r2SCAN meta-GGA run on hexagonal MnRuAs [P-62m, no. 189] finished: mass density = 8.66 g/cc, decomposition energy (negative if stable) = -83 meV atom⁻¹, atomization energy per atom = 4.52 eV per atom, electronic density of states at the Fermi level N(E_F) = 0.20 per eV per atom
r2SCAN meta-GGA run on monoclinic Cs2Np2O7 [C2/m, no. 12] finished: mass density = 6.61 g/cc, decomposition energy (negative if stable) = -41 meV atom⁻¹, atomization energy per atom = 5.57 eV per atom
r2SCAN+rVV10 run on rhombohedral TeO3 [R-3, no. 148] finished: mass density = 5.31 g/cc, atomization energy per atom = 3.70 eV per atom; vs experimental value: TeO3 (R-3c): density = 5.07 g/cm³
r2SCAN meta-GGA run on hexagonal BN [P6_3/mmc, no. 194] finished: mass density = 2.21 g/cc, decomposition energy (negative if stable) = -1241 meV atom⁻¹, atomization energy per atom = 6.87 eV per atom; vs experimental value: density = 2.279 g/cm³ (hexagonal, h-BN, X-ray density), cohesive energy = 6.6 eV per atom (hexagonal)
r2SCAN meta-GGA run on tetragonal PdPtAu [P4/nmm, no. 129] finished: mass density = 17.39 g/cc, atomization energy per atom = 4.46 eV per atom, electronic density of states at the Fermi level N(E_F) = 1.00 per eV per atom
r2SCAN+rVV10 run on PbPtCl6 [R-3m] finished: mass density = 4.81 g/cc, decomposition energy (negative if stable) = 70 meV atom⁻¹, atomization energy per atom = 3.07 eV per atom
r2SCAN meta-GGA run on tetragonal TlLaTiO4 [P4/nmm, no. 129] finished: mass density = 6.89 g/cc, decomposition energy (negative if stable) = 86 meV atom⁻¹, atomization energy per atom = 6.07 eV per atom
r2SCAN meta-GGA run on RbHgF3 [P63/mmc] finished: mass density = 5.43 g/cc, atomization energy per atom = 2.91 eV per atom